DFT results

crystal; symmetry; theory; modulus of rigidity [GPa]; elastic modulus (E) [GPa]
TlEuI3; Cmcm; r2SCAN+rVV10; 6; 16